{"compound": "FeNbB amorphous alloy (atomic ratio Fe:Nb:B = 68:9:23)", "method": "r²SCAN", "remark": "a learned potential made the glass", "vibrational entropy at 300 K [k_B per atom]": 2.95, "zero-point energy [meV/atom]": 50.6}
{"compound": "amorphous Mg45Fe36Zr19", "method": "r²SCAN", "remark": "a learned potential made the glass; the alloy has partly unmixed", "vibrational entropy at 300 K [k_B per atom]": 3.93, "zero-point energy [meV/atom]": 32.8}